At the r²SCAN level, Ta₅V (Cmcm) shows a unit cell volume of 423.4 Å³ and a number of formula units Z of 4.